ilmenite-type lithium niobate, Gd(Nb) center, 1 of 8 replaced
functional: r²SCAN
calculated widest gap near the Fermi level: 4.001 eV
calculated gap between filled and empty levels: 4.001 eV
experiment: undoped LiNbO3 (R3c): optical gap = 3.78 eV